Simulation summary

formula & space group & functional & remark & result \\
\hline
Na4Mg4Pb3 & C2/m & r2SCAN meta-GGA & - & unit-cell volume 594.9 Å³; number of atoms in the cell 22 \\
SnIn$_5$As$_3$Te & #1 & r2SCAN+rVV10 & - & unit cell volume 309.9 Å³; number of formula units Z 1 \\
La$_2$I$_5$ & #11 & r2SCAN+rVV10 & - & unit cell volume 560.1 Å³; number of formula units Z 2; volume per atom 40.01 Å³ \\
orthorhombic perovskite TiMgO$_3$ & #62 & SG4 & - & cell volume V 195.7 Å³; number of atoms in the cell 20 \\
Mn3FePd3Ni & Imm2 & PET-OMat-S (machine-learned potential) & not the ground state & unit cell volume (Z = 2) 226.0 Å³ \\
Nb$_3$Sc$_6$Li$_2$NaN$_{12}$ & #42 & r2SCAN+D3(BJ) & - & conventional cell volume 1052 Å³; number of atoms in the cell 96 \\
CrK$_2$OCl$_5$ & #8 & r2SCAN meta-GGA & - & unit cell volume (Z = 2) 473.1 Å³ \\
Zn$_2$In$_3$CdPt$_2$ & #107 & PET-MAD-S 1.6 (machine-learned potential) & - & unit-cell volume 290.9 Å³; number of atoms in the cell 16; volume per atom 18.18 Å³ \\
YHo$_3$Na$_4$Se$_8$ & #166 & r2SCAN+rVV10 & - & unit-cell volume (hexagonal axes, Z = 3) 1194 Å³ \\
NiCoCaGe$_2$ & #131 & DFT (PBEsol) & - & cell volume V (Z = 2) 158.8 Å³ \\
Ga$_5$Y$_3$O$_{12}$ & #230 & r2SCANh & - & cell volume 1838 Å³; number of atoms in the cell 160 \\
spinel Al$_2$CdSe$_4$ & - & r2SCAN meta-GGA & - & cell volume (56 atoms) 1283 Å³ \\